Computed values

* ordered HgTa0.5Nb0.5HS2 (space group P-6m2): r2SCAN+rVV10 unit cell volume (10 atoms) 178.0 Å³
* ordered CdGe0.5Si0.5As2 (space group I-4): DFT (r2SCAN) volume of the unit cell 393.6 Å³, number of atoms in the cell 16
* Be (space group P63/mmc): DFT (r2SCAN) volume of the unit cell (2 atoms) 15.82 Å³
* GeHfSiO6 (space group P2): DFT (PBEsol) conventional cell volume 162.1 Å³, number of atoms in the cell 9
* C3Ge3HfPb5 (space group P3m1): PET-OMAD-S (machine-learned potential) volume of the conventional unit cell 268.3 Å³, number of atoms in the cell 12
* Se5V2 (space group I4/mmm): DFT (PBEsol) unit cell volume 468.3 Å³, number of atoms in the cell 14
* PtSi (space group P63mc): PET-MAD-S 1.6 (machine-learned potential) (remark: doubtful: it relaxed to a cell whose proportions differ from the given one's by over 8%) conventional cell volume (Z = 2) 78.51 Å³
* B4Li2O7 (space group I41cd): r2SCAN+rVV10 volume of the unit cell (Z = 8) 905.8 Å³
* CoCr2MnP2 (space group Pmc21): DFT (r2SCAN) unit cell volume 139.3 Å³, number of formula units Z 2, volume per atom 11.61 Å³
* Bi3LuO4Se2 (space group Cm): HSE06+D3 unit cell volume (20 atoms) 343.0 Å³
* Na2La2PaSe6 (space group C2/m): r2SCAN+rVV10 unit cell volume 654.5 Å³, number of formula units Z 2
* B4CdHf3 (space group R-3m): DFT (r2SCAN) volume of the conventional unit cell (hexagonal axes) 307.2 Å³, number of formula units Z 3